Compound & Space group & Method & Result \\
\hline
intermetallic TiAgGa & Amm2, #38 & HSE06 & calculated bandgap 0.00 eV \\
B7P2N3Sb2 & R3m & PBEsol & lowest zone-center optical phonon frequency (negative if imaginary) 42.97 1/cm \\